- Pt3Tl2Se4 [Cmmm]: r2SCAN+rVV10 cell volume V 410.4 Å³, number of formula units Z 2, volume per atom 22.80 Å³
- FeKO6Cl [P312]: PBE0 cell volume V 113.7 Å³, number of atoms in the cell 9
- Y6Ga2Al [P-62m]: DFT-r2SCAN cell volume V (Z = 1) 242.3 Å³
- LuInNb2O8 [Cm]: DFT-r2SCAN cell volume V 348.9 Å³, number of atoms in the cell 24, volume per atom 14.54 Å³